formula & symmetry & functional & remark & hole effective mass in the heaviest direction [m_0] \\
\hline
monoclinic InZn$_{2}$OF$_{5}$ & P2$_{1}$ & r2SCAN+rVV10 & or more & 50 \\